Computed values

When Ti₂CdSe₄ (Fd3̄m) (double counting: fixed, bands: r2scan, kelvin: 600) is calculated with r²SCAN+DMFT at 600 K with a fixed double counting, the smaller of the magnetic-ion shares of the valence and conduction band edge states in DMFT, taken as 0 when no gap exists or a wide band sets it is 0.00 %.
We ran r²SCAN+rVV10 on I-42d CuInSe2(101) on P63/mmc WSe2(0001) and found that its work of separation is 0.22 J m-2, its shortest nearest-neighbour distance across the interface is 3.41 angstrom and its interface dipole is 0.05 eV.
We ran r²SCAN+U on Al₂PuCmO₆ (Cm) and found that its on-site magnetic moment m_Pu is -4.47 μB and its local magnetic moment on Cm is 6.45 μB.
We ran r²SCAN on CuSbP₂O₈ (P2₁/m) and found that its VB1–VB2 splitting in the spin channel of the VBM is 0.21 eV.